First-principles data

- monoclinic VTiSrO5 (space group C2/c, No. 15): DFT (r2SCAN) energy above hull 53 meV/atom, cohesive energy 6.28 eV/atom, states at Fermi level 0.13 per eV per atom, unenhanced Sommerfeld coefficient 2.40 mJ/(mol K²), density 4.27 g/cm³
- orthorhombic Co6Mn5V (space group Cmmm, No. 65): DFT (r2SCAN) energy above hull 3 meV/atom, cohesive energy 4.29 eV/atom, states at Fermi level 0.44 per eV per atom, unenhanced Sommerfeld coefficient 12.5 mJ/(mol K²), density 8.03 g/cm³
- orthorhombic ordered SrMg2.5Zn2.5 (space group Pmmm, No. 47): DFT (r2SCAN) energy above hull 38 meV/atom, cohesive energy 1.76 eV/atom, states at Fermi level 0.44 per eV per atom, unenhanced Sommerfeld coefficient 6.18 mJ/(mol K²), density 3.89 g/cm³
- hexagonal InCuCe (space group P-62m, No. 189): DFT (r2SCAN) energy above hull 0.0 meV/atom, cohesive energy 3.83 eV/atom, states at Fermi level 0.74 per eV per atom, unenhanced Sommerfeld coefficient 5.22 mJ/(mol K²), density 7.78 g/cm³
- rhombohedral PtNiTe3 (space group R-3m, No. 166): r2SCAN+rVV10 energy above hull 37 meV/atom, cohesive energy 4.01 eV/atom, states at Fermi level 0.37 per eV per atom, unenhanced Sommerfeld coefficient 4.35 mJ/(mol K²), density 9.22 g/cm³, formation energy with spin-orbit coupling -0.286 eV/atom
- trigonal Al2Co3Sc (space group P-3m1, No. 164): DFT (r2SCAN) energy above hull 21 meV/atom, cohesive energy 4.67 eV/atom, states at Fermi level 0.35 per eV per atom, unenhanced Sommerfeld coefficient 4.92 mJ/(mol K²), density 6.07 g/cm³
- rhombohedral Al2CuPt4Y (space group R-3m, No. 166): DFT (r2SCAN) energy above hull 92 meV/atom, cohesive energy 5.69 eV/atom, states at Fermi level 0.42 per eV per atom, unenhanced Sommerfeld coefficient 8.00 mJ/(mol K²), density 12.39 g/cm³, formation energy with spin-orbit coupling -0.922 eV/atom
- monoclinic Sn3AgCa3 (space group C2/m, No. 12): DFT (r2SCAN) energy above hull 0.0 meV/atom, cohesive energy 3.37 eV/atom, states at Fermi level 0.24 per eV per atom, unenhanced Sommerfeld coefficient 3.99 mJ/(mol K²), density 4.95 g/cm³, formation energy with spin-orbit coupling -0.674 eV/atom
- hexagonal In2PtPdTi2 (space group P-6m2, No. 187): DFT (r2SCAN) energy above hull 70 meV/atom, cohesive energy 4.57 eV/atom, states at Fermi level 0.50 per eV per atom, unenhanced Sommerfeld coefficient 7.08 mJ/(mol K²), density 9.96 g/cm³, formation energy with spin-orbit coupling -0.579 eV/atom
- Fe3NiIr4 (space group I4/mmm): DFT (r2SCAN) energy above hull 28 meV/atom, cohesive energy 6.02 eV/atom, states at Fermi level 0.54 per eV per atom, unenhanced Sommerfeld coefficient 10.24 mJ/(mol K²), density 15.76 g/cm³, formation energy with spin-orbit coupling -0.132 eV/atom
- cubic InBaO3 (space group Pm-3m, No. 221): DFT (r2SCAN) energy above hull 140 meV/atom, cohesive energy 4.60 eV/atom, states at Fermi level 0.61 per eV per atom, unenhanced Sommerfeld coefficient 7.15 mJ/(mol K²), density 6.58 g/cm³
- TaNb2WSe8 (space group Imm2): r2SCAN+rVV10 energy above hull 14 meV/atom, cohesive energy 5.20 eV/atom, states at Fermi level 0.24 per eV per atom, unenhanced Sommerfeld coefficient 6.7 mJ/(mol K²), density 7.51 g/cm³, formation energy with spin-orbit coupling -0.875 eV/atom